| formula | space group | functional | result |
|---|---|---|---|
| AlZnBa | Cmcm | optB86b-vdW | interlayer slip barrier per unit area 8.39 meV/Å²; interlayer sliding barrier (at the harder gap if there are two) 8.39 meV/Å² |
| SnSeS | R3m | vdW-DF-cx | interlayer slip barrier per unit area 2.52 meV/Å²; interlayer sliding barrier (at the harder gap if there are two) 2.52 meV/Å² |
| FeNbSe3 | P21/m | r2SCAN+rVV10 | interlayer slip barrier per unit area 3.22 meV/Å²; interlayer sliding barrier (at the harder gap if there are two) 3.22 meV/Å² |
| Ga₄In₁₀Se₂₁ | P31c | r2SCAN+rVV10 | interlayer slip barrier per unit area 0.39 meV/Å² |